Computed values

1. GeSi7 in P-43m, no. 215, P replacing Ge (PGe): hybrid DFT (HSE06) transition level above valence band (+1/0) 0.93 eV, transition level below conduction band (+1/0) 0.03 eV
2. InGaZnO4 in P2/m, Sn on In's site next to a vacancy of Zn, an ordered alloy: PBE0 (remark: the host may rearrange around Sn_In–v_Zn(+1); Sn_In–v_Zn can rearrange into a lower defect) transition level above valence band (+1/-1) 1.23 eV